Simulation summary

1. Fr2CaCl4 in I4/mmm: r2SCAN+rVV10 n(Cl 3p) per atom summed over filled states 5.8, barycentre of the filled part of the Cl 3p band referenced to the valence band edge Ev -0.76 eV
2. monoclinic Au3Bi2Ge2 in C2/m: r2SCAN+rVV10 reflectance at 450 nm 61 %, reflectance at 550 nm 68 %, reflectance at 633 nm 71 %, reflectance at 650 nm 72 %
3. orthorhombic CrSiV6 in Amm2: r2SCAN V 3d partial density of states at the Fermi level per eV per V atom 0.84, Cr 3d partial density of states at the Fermi level per eV per Cr atom 0.83, Si 3p partial density of states at the Fermi level per eV per Si atom 0.17
4. LaAs2P3 in P21/m, As vacancy, in the growth that favours it most: r2SCAN with HSE06 band edges defect formation energy at the valence band maximum (q = 0) 0.99 eV, defect formation energy at the valence band maximum (q = -1) 1.01 eV
5. Ba2SnSbAs in P21/m: r2SCAN+SOC (remark: The undoped crystal's own electrons and holes change the coefficient by 10 μV/K or more up to 10¹⁹ per cm³ at 300 K, up to 10²⁰ at 600 K and up to 10²⁰ at 900 K, and the second set's often at heavier doping and lower temperature too. Those values, of which some even have their sign reversed, hang on the gap, and on giving electrons and holes the same relaxation time. r2SCAN usually makes a gap too narrow. HSE06 gives these bands a gap of 0.28 eV) intrinsic electron or hole concentration at 300 K 1.3e+18 per cm³, intrinsic electron or hole concentration at 600 K 9.3e+18 per cm³, intrinsic electron or hole concentration at 900 K 2.5e+19 per cm³
6. tetragonal Cd2Pt3 in P4/m: r2SCAN electrical resistivity of a square nanowire 8 nm wide at 300 K (r2SCAN) 29.2 μΩ·cm
7. bilayer with HgI2 on top of GaSe: HSE06 with r2SCAN's spin-orbit shift calculated bandgap of GaSe 2.983 eV, calculated bandgap of HgI2 2.560 eV
8. tetragonal ordered CaGe0.5Si0.5N2 in I-4, Ca-site Ho, site 2a at 0 0 0, in equilibrium with the phases into which the crystal would decompose: r2SCAN with HSE06 band edges (remark: further charges may be stable) defect formation energy at the valence band maximum (q = +1) -1.43 eV, defect formation energy at the valence band maximum (q = -1) 6.04 eV, defect formation energy at the valence band maximum (q = -2) 10.81 eV, defect formation energy at the valence band maximum (q = -3) 14.61 eV
9. monoclinic As2O5Pb2 in P2_1/c, at 300 K: r2SCAN a-axis lattice thermal conductivity of a single 100 nm grain 0.79 W/m·K, b-axis κph within one 100 nm crystallite 0.82 W/m·K, κL along c in a single 100 nm grain 0.75 W/m·K
10. monoclinic ordered Mg0.375Cd0.625S0.75Se0.25 in Cm, neutral Mg vacancy (next to 3 S and 1 Se), 32-atom cell, from the pure elements: vdW-DF2 (remark: doubtful: it includes the strain energy of another functional's geometry) formation energy 5.15 eV
11. P6/mmm Li3N(10-10) on P42/mbc PdSe(100): r2SCAN+rVV10 interfacial work of separation 1.12 J/m², minimum interfacial distance 2.02 Å, interface dipole potential step ΔV -2.84 eV
12. rhombohedral Al9LaY2 in R-3m: r2SCAN bulk modulus B 82 GPa
13. PtAg3 in Pm-3m, at 300 K: r2SCAN third-order force as a percentage of the second-order force for classical thermal displacements 21, percentage contribution of four-phonon processes to the scattering of heat-carrying phonons 12, coherence contribution to lattice thermal conductivity in percent 5
14. trigonal BaF6SnZn in P3: r2SCAN powder SHG coefficient 0.34 pm/V, d_max for E(2ω) ∥ E(ω) 0.74 pm/V, nonlinear optical Miller delta δM 0.057 pm/V
15. monoclinic As2SSe2 in C2/m, S vacancy, in the growth that favours it most: r2SCAN+rVV10 with HSE06 band edges (remark: further charges may be stable; From another starting structure this defect rearranged the whole cell, so a lower form exists, its energies are upper limits, and its levels may be wrong) defect formation energy at the valence band maximum (q = +2) -0.10 eV, defect formation energy at the valence band maximum (q = +1) 0.45 eV, defect formation energy at the valence band maximum (q = 0) 0.66 eV
16. monoclinic O2SbSr2Te2 in C2/m: r2SCAN+rVV10 electric field gradient Vzz at Sr -5.62 ×10²¹ V/m², EFG asymmetry parameter η at the Sr site 0.88, Sr quadrupolar coupling magnitude 41.5 MHz, frequency of the uppermost Sr NQR line 6.46 MHz, electric field gradient Vzz at Sb 5.90 ×10²¹ V/m², EFG asymmetry parameter η at the Sb site 0.66
17. trigonal F6HfTl2 in P-3m1: HSE06 calculated Eg^dir 6.25 eV, calculated Eg (with SOC) 5.80 eV, calculated smallest direct gap including spin–orbit coupling (SOC) 5.99 eV
18. Ni4Ta2O9 in P-3c1: r2SCAN+U bulk modulus B 192 GPa
19. trigonal Ba3Fe2O9W in P-3m1, at 300 K: r2SCAN+U κL 4.6 W/m·K, isotopically pure κph 4.6 W/m·K, lattice thermal conductivity of a polycrystal with 100 nm grains 3.5 W/m·K, thermal diffusivity of the lattice 1.8 mm²/s, CV per unit volume 2.56 MJ/(m³ K), heat-capacity-weighted relative anharmonic linewidth (% of phonon frequency) 2.2
20. triclinic C10H11NO4S in P-1: r2SCAN+rVV10 nearest-neighbour H–O distance 1.01 Å, nearest-neighbour C–H distance 1.08 Å, nearest-neighbour C–O distance 1.23 Å, nearest-neighbour O–N distance 1.23 Å, C–C nearest-neighbor distance 1.38 Å, nearest-neighbour C–S distance 1.77 Å
21. triclinic C12H14Cl2N2OSZn in P-1: r2SCAN+rVV10 n(Cl 3p) per atom summed over filled states 5.7, barycentre of the filled part of the Cl 3p band referenced to the valence band edge Ev -0.94 eV
22. orthorhombic ordered Mg0.5Cd0.25Zn0.25Se in Amm2: PBEsol lowest optical phonon frequency at Γ (imaginary shown as negative) 36.40 cm⁻¹, average electronic part of the relative permittivity 5.997, long-wavelength index of refraction (isotropic average) 2.449
23. tetragonal AtCaF in P4/nmm: r2SCAN+rVV10 effective mass of electrons 0.26 m_0
24. triclinic Hg2O16SSm2W3 in P1: r2SCAN+rVV10 crystal density 6.91 g/cm³